Compound  Space group  System  Method  Result
K$_{3}$NiSbO$_{5}$  C2/m  -  DFT-r2SCAN  formation energy -1.5 eV/atom
Sr$_{2}$CaSnSe$_{4}$  Cmmm  -  DFT-r2SCAN  formation energy -1.8 eV/atom
Ag$_{2}$BaS$_{2}$  I4$_{1}$/amd  temperature: 300  Boltzmann equation in PET-MAD, on a structure that the potential relaxed and DFT didn't  mean width of the phonons, as a share of their frequency, at 300 K by the Boltzmann equation in a learned potential 11.3 %
LiCeNi$_{4}$As$_{4}$  Cmmm  -  DFT-r2SCAN  density 7.02 g/cm³; energy above competing phases 67 meV/atom; cohesive energy 4.18 eV/atom; states at Fermi level 0.55 per eV per atom
Zn$_{2}$Te$_{3}$O$_{8}$  C2/c  -  DFT-r2SCAN  net magnetic moment 0.0 μB/atom
WGeSi  Fdd2  -  PET-OMat-S (machine-learned potential)  lowest optical phonon at the zone centre (negative if imaginary) 119.6 cm⁻¹
hexagonal disilver oxide  -  under uniaxial strain of +2% in the [11$\bar{2}$0] direction  DFT-PBEsol  density of states at the Fermi level 0.668 states/eV per atom; mean Fermi velocity 3.682 10⁵ m/s; energy relative to the unstrained cell 0.634 meV/atom; uniaxial stress, positive in tension 0.896 GPa
K4H3I  Pm-3m  -  DFT-PBEsol  mean electron effective mass 0.55 m_e
Rb$_{3}$CrI$_{5}$Cl  Amm2  -  r2SCAN+rVV10  theoretical least direct gap 0.98 eV
CdZnTe$_{2}$  P3m1  under uniaxial strain of +0.75% in the [11$\bar{2}$0] direction  DFT-PBEsol  lowest optical phonon at the zone centre (negative if imaginary) 32.48 cm⁻¹
ScCuSn  F$\bar{4}$3m  -  PET-OMAD-S (machine-learned potential)  longitudinal speed of sound in a polycrystal 4.865 km/s; transverse speed of sound in a polycrystal 2.873 km/s; elastic Debye temperature 352.9 K
ZrGeTe  P4/nmm  +2.4% [001] uniaxial strain, lateral dimensions fixed  r2SCAN+rVV10  energy relative to the unstrained cell 2.814 meV/atom; uniaxial stress, positive in tension 1.088 GPa
RaGe$_{2}$Br$_{6}$  R32  -  r2SCAN+rVV10  theoretical Kane energy of the transition across the least direct gap 8.90 eV; theoretical height of the onset of absorption above the band gap 0.04 eV
MoSi2-type HfPd$_{2}$  -  -  PET-OMAD-S (machine-learned potential)  formation energy -0.8 eV/atom
GeBrF  P2$_{1}$  -  r2SCAN+rVV10  theoretical band gap 3.0 eV
KMoON  P6$_{3}$mc  -  r2SCAN+rVV10  volume 12 Å³/atom